First-principles data

ZrCrSb [Pnma]
functional: AM05
M_tot per f.u.: 0.00 μ_B

Fe2CoSi [C2/m]
functional: PBEsol
remark: doubtful: it relaxed to a cell whose proportions differ from the given one's by over 8%; another spin order may be lower
magnetic moment per formula unit: 4.78 μB

NpNi2Ge2 [I4/mmm]
functional: r2SCAN
remark: not the ground state
magnetic moment: 4.12 μB/formula unit

Ba3WO6 [Fm-3m]
functional: r2SCAN+rVV10
magnetic moment: 0.00 μB/formula unit

HoFe2Al [Pmma]
functional: r2SCAN
remark: 4f moments left out; the magnetic order is undecided
M_tot per f.u.: 4.21 μ_B

Li4TeI2 [R-3m]
functional: r2SCAN+rVV10
magnetic moment: 0.00 μB/formula unit

CaPb2F6 [P-3]
functional: r2SCAN
magnetic moment per formula unit: 0.00 μB

Na2TiSe3 [C2/m]
functional: r2SCAN+rVV10
net magnetic moment: 0.00 μB per formula unit

K4BaS3 [P63/mmc]
functional: r2SCAN+rVV10
total magnetic moment: 0.00 μB per formula unit

TiTaCoAl5 [P4/mmm]
functional: WC
remark: not the ground state
total magnetic moment per formula unit: 2.06 μB

BiSbCr2O6 [R3]
functional: HSE06
remark: another spin order may be lower
net magnetic moment: 6.0 μB/formula unit

CrPt2Al [P4/mmm]
functional: v2-sregTM
net moment per formula unit: 0.00 μB